Calculated properties

| crystal | space group | functional | result |
|---|---|---|---|
| Ag2PdCl4 | Cmce | r2SCAN meta-GGA | nearest neighbours (Pd–Cl) 2.32 Å; nearest neighbours (Ag–Cl) 2.63 Å |
| triclinic PdRb4As2S8 | P-1 | r2SCAN+rVV10 | nearest neighbours (As–S) 2.13 Å; nearest neighbours (Pd–S) 2.35 Å; nearest neighbours (Rb–S) 3.25 Å |
| cubic Rh2TiMg | Fm-3m | r2SCAN meta-GGA | nearest neighbours (Mg–Rh) 2.66 Å; nearest neighbours (Ti–Rh) 2.66 Å |
| cubic VZrF6 | Fm-3m | r2SCAN+U | nearest neighbours (Zr–F) 2.01 Å; nearest neighbours (V–F) 2.07 Å |
| Sr2Pd4Zn3Ge | P-4m2 | r2SCAN meta-GGA | nearest neighbours (Pd–Ge) 2.52 Å; nearest neighbours (Pd–Zn) 2.52 Å; nearest neighbours (Sr–Pd) 3.32 Å |
| monoclinic Sn2FeLa8 | C2/m | r2SCAN meta-GGA | nearest neighbours (La–Fe) 2.51 Å; nearest neighbours (La–La) 2.98 Å; nearest neighbours (La–Sn) 3.40 Å |
| orthorhombic ZnRhSr2 | Amm2 | r2SCAN meta-GGA | nearest neighbours (Rh–Zn) 2.49 Å; nearest neighbours (Sr–Rh) 3.13 Å; nearest neighbours (Sr–Zn) 3.18 Å |
| monoclinic Bi5RbTe8 | C2/m | r2SCAN+rVV10 | nearest neighbours (Bi–Te) 3.06 Å; nearest neighbours (Rb–Te) 4.03 Å |
| RbV3O6(SeO3)2 | P63 | r2SCAN meta-GGA | nearest neighbours (V–O) 1.65 Å; nearest neighbours (Se–O) 1.71 Å; nearest neighbours (Rb–O) 3.03 Å |
| MgZrAu2Ga2 | P-6m2 | r2SCAN meta-GGA | nearest neighbours (Au–Ga) 2.56 Å; nearest neighbours (Zr–Ga) 2.90 Å; nearest neighbours (Mg–Au) 2.98 Å |
| monoclinic Zn3V4Sc2C3 | C2/c | r2SCAN meta-GGA | nearest neighbours (V–C) 1.98 Å; nearest neighbours (Sc–C) 2.30 Å; nearest neighbours (Zn–Zn) 2.61 Å |
| tetragonal NiCo2Nb | P4/mmm | r2SCAN meta-GGA | nearest neighbours (Co–Ni) 2.55 Å; nearest neighbours (Nb–Co) 2.55 Å |